Computed values

tetragonal AlInAs₂(112) [zincblende (110)] grown on orthorhombic NiFe₂O₄(100) [spinel (110)] by r2SCAN+rVV10 with HSE06 band edges → VBO (AlInAs₂ − NiFe₂O₄) 1.12 eV, CBO (AlInAs₂ − NiFe₂O₄) 0.00 eV
spinel mercury indium sulfide, evaluated at temperature T = 300 K by DFT-r2SCAN → phonon frequency at 50% of cumulative κ_lat (grain size 100 nm) 66 cm-1, phonon frequency at 90% of cumulative κ_lat (grain size 100 nm) 181 cm-1